Calculated properties

Crystal, Space group, System, measured, Theory, Result
Ca3 H2 Pb1, "Cmcm, orthorhombic", -, -, r²SCAN, energy above hull 0.0 meV/atom; cohesive energy 3.02 eV/atom; density 4.10 g/cm³; formation energy with spin-orbit coupling -0.732 eV/atom
FeV4S8, P63/mmc, -, -, r²SCAN, net magnetic moment 0.00 μB/atom
Bi1 F6 K1, "P4_2/mcm, tetragonal", -, -, r²SCAN, bulk over shear modulus 7.76; longitudinal sound speed 2.39 km/s; transverse sound speed 0.79 km/s; mean sound speed 0.90 km/s; Debye temperature 103 K; minimum lattice thermal conductivity 0.33 W/(m K)
Au1 Pa1 Te4 Tl1, "P2_1/m, monoclinic", -, -, r2SCAN+rVV10, mean Bader basin volume (Tl) 30.9 Å³; mean Bader basin volume (Au) 23.8 Å³; mean Bader basin volume (Pa) 21.9 Å³; mean Bader basin volume (Te) 34.4 Å³
(1 0 3) Be1 Co1 Re1 surface, "Imma, orthorhombic", -, -, r²SCAN, work function 4.90 eV
alpha-cristobalite GeO2, -, -0.5% biaxial strain in the (100) plane, "unstrained GeO2 (rutile, P42/mnm): optical gap 5.35 eV (direct-allowed transition)", rev-vdW-DF2, calculated band gap 3.08 eV
Mg1 Te1, "P4_2/mnm, tetragonal", at 1 GPa, "Mg1 Te1 (β, wurtzite, P63mc) at ambient pressure: static permittivity 6.1", PBEsol, static dielectric constant 7.6
Li2 Mo9 O24 Sn2 Y2, "R3m, rhombohedral", -, -, r2SCAN+rVV10, shear modulus 48 GPa; Young's modulus 121 GPa